We ran r²SCAN+rVV10 with HSE06 band edges on the B1 LiF(100)/cubic ZnS(110) interface and found that its valence-band offset (LiF minus ZnS) is -3.80 eV and its conduction-band offset (LiF minus ZnS) is 4.65 eV.

We ran r²SCAN+rVV10 on Cmc21 HfGeTe4(010) on Pm-3m RbCaF3(110) and found that its ideal work of separation is 0.209 J/m2, its shortest nearest-neighbour distance across the interface is 2.73 Å and its interface dipole Δ is -0.0706 eV.

When rhombohedral TiMoN$_{2}$ (R$\bar{3}$m, No. 166) is calculated with DFT-HSE06, the calculated E$_{gap}$ is 0.00 eV.

We ran DFT-r2SCAN on orthorhombic RbURuO$_{6}$ (Imma, No. 74) and found that its conduction-band effective mass is 3.40 mₑ.

When Li2CdCl4 (Imma) is calculated with DFT-HSE06, the enthalpy of formation is -1.65 eV atom⁻¹.

When monoclinic K$_{2}$TlGaBr$_{4}$ (P2/m, No. 10) is calculated with r²SCAN+rVV10, the E_above_hull is 84 meV atom⁻¹, the energy of cohesion is 2.97 eV atom⁻¹, the mass density is 4.08 g/cc and the ΔH$_{f}$ (incl. SOC) is -1.299 eV atom⁻¹.

When a F-for-S substitution in olivine-type Mg$_{2}$SnS$_{4}$ (Wyckoff position 8d at (0.17, 0.5, 0.24), chemical potential limit that minimizes the defect formation energy) is calculated with r²SCAN with HSE06 band edges (remark: further charges may be stable), the defect formation energy at the valence band maximum (q = +1) is 0.06 eV, the defect formation energy at the valence band maximum (q = 0) is 1.99 eV and the defect formation energy at the valence band maximum (q = -1) is 3.84 eV.

When a neutral Au-on-As antisite in AuAsTe (Pca21) (24-atom cell) is calculated with rVV10, the density of states N(E) averaged over approximately E$_{F}$ ± 0.4 eV is 0.315 states/eV per atom.

We ran DFT-r2SCAN on triclinic NH$_{4}$Ge$_{3}$O$_{4}$(BO$_{4}$) (P$\bar{1}$, No. 2) and found that its E_above_hull is 7 meV atom⁻¹, its energy of cohesion is 4.74 eV atom⁻¹ and its mass density is 3.44 g/cc.

We ran DFT-r2SCAN on ScSi on Si(111), with segregated B and found that its interface energy per unit area is 1.10 J/m2.

When trigonal ordered Cs$_{1.5}$K$_{0.5}$MoS$_{4}$ (P$\bar{3}$m1, No. 164) is calculated with DFT-HSE06, the calculated smallest direct band-gap energy E$_{g}$,dir is 2.62 eV and the calculated E$_{gap}$ with SO coupling is 2.57 eV.

When orthorhombic Ti$_{6}$NbRu$_{5}$ (Immm, No. 71) is calculated with DFT-r2SCAN, the mean net atomic charge of Ti from Bader analysis is 1.33 e, the mean net atomic charge of Nb from Bader analysis is -0.17 e and the mean net atomic charge of Ru from Bader analysis is -1.56 e.